First-principles data

| Formula | Symmetry | System | Theory | Surface electron affinity [eV] |
|---|---|---|---|---|
| MgSb2O6 | P42/mnm | (110) surface, ending in 3 O over Mg2Sb4O6, from the bulk band edges | r2SCAN | 6.25 |